Simulation summary

formula; symmetry; system; theory; off-diagonal share of the phonon thermal conductivity at 300 K from r2SCAN Boltzmann transport with one atomic species assigned a different mass [%]; four-phonon contribution to the total scattering rate of heat-carrying phonons at 300 K with one element's mass modified (BTE, r2SCAN) [%]; mean free path above which phonons carry half of the heat at 300 K (Boltzmann transport equation, r²SCAN, altered mass for one element) [nm]; κL along a at 300 K (BTE, r2SCAN, one element's mass modified) [W m-1 K-1]; κl,b (300 K, BTE, r2SCAN, mass substitution on one element) [W m-1 K-1]; c-axis lattice thermal conductivity at 300 K from the Boltzmann transport equation in r2SCAN with the atomic mass of one element altered [W m-1 K-1]
Mg₂TaN₃; Cmc2₁; temperature: 300, mass of: Ta, mass: 24.3; Boltzmann equation in r2SCAN+rVV10, with Ta's mass set to 24.3; 0.69; 3.0; 98.3; 44.27; 48.47; 58.90